Computed values

Ta4ZrHf (F-43m) by r2SCAN meta-GGA → principal EFG component Vzz at the Hf site 0.00 ×10²¹ V/m², principal EFG component Vzz at the Zr site 0.00 ×10²¹ V/m², principal EFG component Vzz at the Ta site 4.82 ×10²¹ V/m², asymmetry parameter η of the Ta EFG tensor 0.00, Ta NQCC (absolute value) 369 MHz, highest pure quadrupole resonance frequency of tantalum 79.1 MHz
HgAg2GeSeS3 (Cm), valence-band holes by HSE06 + spin-orbit coupling → S at carrier concentration 1e+18 cm⁻³ and T = 300 K 574 μV/K, S at carrier concentration 1e+19 cm⁻³ and T = 300 K 380 μV/K, S at carrier concentration 1e+20 cm⁻³ and T = 300 K 212 μV/K, S at carrier concentration 1e+21 cm⁻³ and T = 300 K 78 μV/K
Al3Zn8Ca3 (Immm) by r2SCAN meta-GGA → NN Zn–Zn separation 2.55 Å, dNN(Zn–Al) 2.60 Å, dNN(Ca–Zn) 3.04 Å
SbB15Se16 (Cm) by HSE06 hybrid DFT → calculated energy band gap 1.27 eV
Ga3MnMg2 (Cmcm) by r2SCAN meta-GGA → dNN(Mn–Ga) 2.54 Å, dNN(Mg–Ga) 2.91 Å
tetragonal potassium bifluoride by r2SCAN0 (remark: the highest of several in any direction) → longitudinal optical phonon frequency at the Γ point 1688 cm-1
IGZO (P2/m), gallium vacancy adjacent to a hafnium-for-indium substitution (V_Ga–Hf_In), ordered alloy by HSE06 hybrid DFT (remark: Hf_In–v_Ga(+3) can rearrange into a lower defect; the host may rearrange around Hf_In–v_Ga(+3); Hf_In–v_Ga can rearrange into a lower defect; the host may rearrange around v_Ga(0); v_Ga can rearrange into a lower defect) → binding energy Eb for EF at the VBM (positive = bound) 1.27 eV
beta-lithium ammonium sulfate (Pna2_1) by r2SCAN meta-GGA → mean Bader atomic volume of lithium 3.0 Å³, mean Bader atomic volume of nitrogen 15.7 Å³, mean Bader atomic volume of hydrogen 2.6 Å³, mean Bader atomic volume of sulfur 3.5 Å³, mean Bader atomic volume of oxygen 17.0 Å³
NiCe (Cmcm) by r2SCAN meta-GGA → elastic stiffness constant C44 23.4 GPa, elastic stiffness constant C55 12.7 GPa, elastic stiffness constant C66 10.6 GPa
FrICl2 (R-3m), (10-10)-oriented surface, 10.9 Å thin film by r2SCAN meta-GGA → surface energy σ 0.12 J/m2
Zn3Pd12Ta (P4/mmm) by r2SCAN meta-GGA → density of states at the Fermi energy 0.82 per eV per atom
Rb2Cu2HfTe4 (P42/mcm) by r2SCAN meta-GGA → ΔEf -0.86 eV/atom
cobalt hydrogencyanamide (Pnnm) by r2SCAN meta-GGA → E above hull 173 meV/atom, cohesive energy (E_coh) 4.81 eV/atom, mass per unit volume 2.53 g cm⁻³
WIn6O12 (R-3), evaluated at temperature T = 300 K by r2SCAN meta-GGA → cubic anharmonic force as a percentage of the harmonic force at classical thermal displacements 16, percent of heat-carrying phonon scattering due to four-phonon processes 7, wave-like tunneling share of κL in percent 19
Mo6Ta (R-3m), biaxially strained by +2% in the (0001) plane by EAM (force field) → min. optical phonon freq. at Γ (imag. as negative) 131.2 cm-1
AlZnPS (R3m) by r2SCAN meta-GGA → refractive index for light polarized perpendicular to the c axis 2.515, index of refraction for c-polarized light 2.521
C22H19CuN3O5S (P1) by r2SCAN+rVV10 shifted to the HSE06 gap → direct absorption edge (α = 1 μm⁻¹) 3.28 eV, calculated absorption threshold measured from the band-gap energy 0.05 eV, direct absorption edge (α = 10 μm⁻¹) 4.52 eV, absorption coefficient at 589 nm from direct transitions 0.00 per μm, ideal PCE at 0.5 μm absorber thickness (direct transitions only) 1.4 %
C4H12F4O2S2Sn2 (P-1), under 3 GPa by r2SCAN+D3(BJ) → calculated energy band gap 4.28 eV
R-3m Ge4As2Te7(0001) on I-4 InPS4(100) by r2SCAN+rVV10 → work of separation 0.17 J/m2, minimum distance across the interface d_min 3.52 Å
IrNi2Ta (Cmcm) by r2SCAN meta-GGA → density of states at the Fermi energy 0.28 per eV per atom
BaMnGe (P4/nmm) by r2SCAN meta-GGA → average phonon frequency 123 cm-1, Debye temperature from the mean phonon frequency 236 K, largest phonon DOS gap 0 cm-1, energy of zero-point lattice vibrations 22.9 meV/atom, constant-volume specific heat capacity at 298 K 0.273 kJ/(kg K)
magnesium hafnate (R-3) by r2SCAN meta-GGA → density of states effective mass for electrons 12 m₀, effective density of states in the conduction band at 300 K 1e+21 per cm³, spacing of the two lowest CBs 0.25 eV, effective mass (holes) 4.4 m₀, m*_DOS,h 19 m₀, valence band effective density of states Nv at 300 K 2.1e+21 per cm³
UH2Br2 (C2/m) by r2SCAN+rVV10 → ΔEf -1.05 eV/atom
CaAs2O6 (P-31m), oxygen self-interstitial (O_i) by HSE06 hybrid DFT → (0/+) donor level above the valence band 1.76 eV, (0/+) donor level below the conduction band 3.95 eV, (2-/0) transition level above the valence band 4.83 eV, (2-/0) transition level below the conduction band 0.88 eV